First-principles data

Calculations on K$_3$CeSn$_2$Se$_6$ (C2/m, No. 12) with r2SCAN+rVV10 yield a formation energy per atom of -1.2 eV per atom.
With r²SCAN, we obtain for GdYPt$_2$Ga$_4$ (Amm2, No. 38) a (ρλ)_max (worst transport axis) of 22.2 ×10⁻¹⁶ Ω m².